* cubic lanthanum sesquioxide, Ca at the La position, crystallographic site 24d, x/a = 0.28, y/b = 0, z/c = 0.25: DFT-HSE06 (2+/+) charge transition level above the VBM 0.29 eV, (2+/+) charge transition level below the CBM 4.65 eV, (+/-) charge transition level above the VBM 1.01 eV, (+/-) charge transition level below the CBM 3.93 eV
* tetragonal AgHg₂GaTe₄ in I-42m, #121: PET-OMat-S (machine-learned potential) ΔH_f -0.2 eV atom⁻¹
* U2Cu4As5 in I4/mmm: DFT-r2SCAN ρλ along the worst axis 130 ×10⁻¹⁶ Ω m²
* Zr3Te2 in I4/mmm: optB86b-vdW ΔH_f -0.7 eV atom⁻¹
* rhombohedral strontium silicofluoride (SrSiF₆) in R-3m, #166: derived from diffusion Monte Carlo on cohesion (with LDA's fixed nodes) and from the RPA on formation and cohesion (on r²SCAN's orbitals) cohesive energy missed by the RPA 0.28 eV atom⁻¹
* orthorhombic AgIn₂SbTe₂ in Cmc2₁, #36, temp. 300 K: r²SCAN+rVV10 κ_L along a in a single 100 nm grain 1.0 W/(m·K), b-axis κ_ph within one 100 nm crystallite 0.89 W/(m·K), intragrain lattice thermal conductivity along c for a grain size of 100 nm 0.94 W/(m·K)
* tetragonal CrRh₁₂Ir₃ in P4/mmm, #123: DFT-r2SCAN ρλ along the worst axis 7.18 ×10⁻¹⁶ Ω m², spin polarisation of the current 33 %
* Ca2PtSi2 in P4/mbm: DFT-r2SCAN reflectance at a wavelength of 450 nm 43 %, reflectance at a wavelength of 550 nm 40 %, reflectance at a wavelength of 633 nm 40 %, reflectance at a wavelength of 650 nm 39 %
* Cmcm Sr3Sn2O7(100) on Cmc21 SrBi2Ta2O9(100): r²SCAN+rVV10 with HSE06 band edges barrier height for holes going from Sr₃Sn₂O₇ to SrBi₂Ta₂O₉ 0.09 eV, barrier height for electrons going from SrBi₂Ta₂O₉ to Sr₃Sn₂O₇ 0.49 eV
* tetragonal Zr₂Co₂Ag in P4/mbm, #127: PET-OMat-S (machine-learned potential) bulk modulus K 128 GPa
* triclinic C₁₃H₁₂Cl₂N₂OZn in P-1, #2: r²SCAN + spin-orbit coupling valence-band spin splitting 0.00 meV, spin-splitting coefficient α_VB 0.00 eV Å, spin splitting of the conduction band 0.00 meV, conduction band spin splitting parameter α_c 0.00 eV Å
* Zr4NiCu in I422, (332) surface, no spin: DFT-r2SCAN work function 3.8 eV